{"formula": "Rh6Ta7", "sg": "R-3m", "xc": "r²SCAN", "cell volume V (hexagonal axes, Z = 3) [Å³]": 627.6}
{"formula": "C4H12Br4CuN2", "sg": "C2/c", "xc": "r²SCAN+D3(BJ)", "cell volume V [Å³]": 1108, "number of formula units Z": 4}